Calculated properties

Compound & Space group & Functional & Conventional cell volume [Å³] & Number of atoms in the cell & Volume per atom [Å³] \\
\hline
C4H9N4Sb & #2 & r2SCAN+rVV10 & 368.6 & 36 & 10.24 \\